{"compound": "tantalum molybdenum boride (TaMo2B2)", "space_group": "P4/mbm", "system": "(1 1 0) surface, outermost layer B, subsurface Mo2B2", "method": "r2SCAN", "work function [eV]": 5.10}
{"compound": "CuIn intermetallic", "space_group": "P6/mmm", "system": "(10-10) surface, 10.7 Å film", "method": "BEEF-vdW", "work function [eV]": 4.46}